Simulation summary

DD-r²SCANH with spin-orbit coupling predicts that TlSrPS₄ (Pnma) has a calculated band-gap energy of 3.30 eV.
r²SCAN predicts that KCdScTe₃ (Cmcm) has a calculated band-gap energy of 1.34 eV.
HSE06 gives KMg₂Zn₂P₃ (R3̄m) a calculated band-gap energy of 0.94 eV.
GW (G0W0@PBE) predicts that Si₂GeO₆ (C2) has a calculated band-gap energy of 7.75 eV.
PBEsol predicts that CoRuSi₂ (P4mm) (at 12 GPa) has a calculated band-gap energy of 0.00 eV.
r²SCAN gives Sc₂Zr₄Ir₃Al (P4/mbm) a calculated band-gap energy of 0.00 eV.
an optimally tuned hybrid with spin-orbit coupling predicts that Cs2LaIO6 (Fm-3m) has a calculated band-gap energy of 4.76 eV.
PBEsol gives BaPbF₄ (P4/mmm) a calculated band-gap energy of 3.94 eV.